Simulation summary

GFN1-xTB (tight binding) run on Al3P4Tl [P3m1, no. 156] (remark: without LO-TO splitting) finished: ω_max(Γ) = 413 cm-1
r²SCAN run on CdF8Pb3 [Pm-3m, no. 221] finished: E_form = -2.53 eV/atom
r²SCAN+U run on CaNiP2O7 [P-1], at 600 K finished: cubic anharmonic force as a percentage of the harmonic force at classical thermal displacements = 18, 100 × τ_4ph⁻¹/τ_total⁻¹ for heat-carrying modes = 23, tunnelling contribution as a percentage of thermal conductivity = 48
MS-PBEl run on Pt5In [Cmmm] (remark: doubtful: the average over energy may be far from the value at the Fermi level itself, and can even change the other way) finished: mean density of states in a window of roughly ±0.4 eV centred on E_F = 0.814 states/eV per atom
r²SCAN run on Ni3Sb [Pm-3m, no. 221] finished: volume-normalised absorption cross-section of a small spherical particle in water over 400–700 nm = 20 μm²/μm³, volume-normalised absorption cross-section of a small spherical particle in water over 700–1350 nm = 3.2 μm²/μm³
r²SCAN with spin–orbit coupling run on dicesium cerium hexachloride [P-3m1, no. 164] finished: intrinsic σ/τ along the a axis at 900 K = 0.00015 ×10¹⁸ per Ω m s, undoped electrical conductivity over relaxation time along the c axis at 900 K = 0.00012 ×10¹⁸ per Ω m s
r²SCAN run on In2LaNi2 [C2/m, no. 12] finished: V/N = 20.6 Å³/atom
PBEsol run on O8Sb2Sr3 [R-3m, no. 166], -2% (0001) biaxial strain finished: V/N = 15.3 Å³/atom
PBEsol run on As2Ga2In5Sb5 [R3m, no. 160], neutral antisite antimony on the indium sublattice (site 3 of 5), 42-atom host supercell (remark: doubtful: it relaxed to a cell whose proportions differ from the given one's by over 8%) finished: mean density of states in a window of roughly ±0.4 eV centred on E_F = 0.120 states/eV per atom
PBEsol run on La2Sb4Zn [P-4m2, no. 115] finished: mean density of states in a window of roughly ±0.2 eV centred on E_F = 0.366 states/eV per atom
r²SCAN+rVV10 run on scandium sesquitelluride [R-3m, no. 166] finished: Sc–Te nearest-neighbor distance = 2.83 Å
r²SCAN run on Pd2PtZn5 [I4/mmm] finished: volume-normalised absorption cross-section of a small spherical particle in water over 400–700 nm = 28 μm²/μm³, volume-normalised absorption cross-section of a small spherical particle in water over 700–1350 nm = 2.3 μm²/μm³
r²SCAN+rVV10 run on C10H16N4O7Zn [P-1, no. 2] finished: effective electron mass at 7° to the ab-plane normal = 3.6 mₑ, effective mass of electrons at an angle of 10° to the crystallographic b axis = 7.4 mₑ, effective electron mass at 13° to the a* axis = 9.3 mₑ
r²SCAN+U+rVV10 run on Fe2I8Sb [Cm, no. 8] finished: number of 3d electrons per iron atom in filled states = 6.2, occupied Fe 3d band centre relative to the VBM = -4.81 eV, number of 5s electrons per antimony atom in filled states = 2.0, occupied Sb 5s band centre relative to the VBM = -8.40 eV, number of 5p electrons per antimony atom in filled states = 2.4, number of 5p electrons per iodine atom in filled states = 5.3
r²SCAN with spin–orbit coupling run on F5InMg [C2/c, no. 15], n-type carriers finished: 300 K Seebeck coefficient when doped to 1e+18 carriers per cubic centimeter = -423 μV/K, 300 K Seebeck coefficient when doped to 1e+19 carriers per cubic centimeter = -231 μV/K, 300 K Seebeck coefficient when doped to 1e+20 carriers per cubic centimeter = -78 μV/K
r²SCAN+rVV10 run on amorphous zirconium lanthanum hafnium oxynitride (Zr0.37La0.36Hf0.27O1.56N0.173) (remark: a learned potential made the glass) finished: density = 6.73 g/cc
r²SCAN run on BInS2 [R-3m, no. 166] finished: number of 5s electrons per indium atom in filled states = 1.8, occupied In 5s band centre relative to the VBM = -2.69 eV, number of 5p electrons per indium atom in filled states = 1.0, number of 2p electrons per boron atom in filled states = 2.3, number of 3p electrons per sulfur atom in filled states = 4.3, occupied S 3p band centre relative to the VBM = -3.21 eV
HSE06 run on Li2ScPuS4 [P2/m] finished: calculated VBM–CBM gap = 1.41 eV
r²SCAN run on AlSiSr [P63/mmc, no. 194] finished: unscreened Drude plasma frequency ħω_p = 3.77 eV, smallest eigenvalue of the unscreened plasma frequency tensor = 2.99 eV, lowest-energy plasmon = 12.65 eV, solar absorptance α_s (opaque) = 59 %, luminous transmittance of a 10 nm thick film = 42 %, hyperbolic bandwidth = 0.08 eV
r²SCAN run on Au14SbSn [Amm2, no. 38] finished: Au–Sb nearest-neighbor distance = 2.76 Å, Au–Sn nearest-neighbor distance = 2.76 Å, Au–Au nearest-neighbor distance = 2.78 Å
r²SCAN with HSE06 band edges run on largely disordered IrSc on amorphous Al2O3 with 7 O/nm² between them (remark: a learned potential made the glass; doubtful) finished: φ_Bp = 4.471 eV
r²SCAN+rVV10 run on AgCl5HoK [C2/c, no. 15] finished: E_form = -2.08 eV/atom
r²SCAN run on CNb3Zn3 [Fd-3m, no. 227] finished: bulk modulus = 175 GPa
r²SCAN run on BaIrY3 [P21/m, no. 11] finished: E_form = -0.39 eV/atom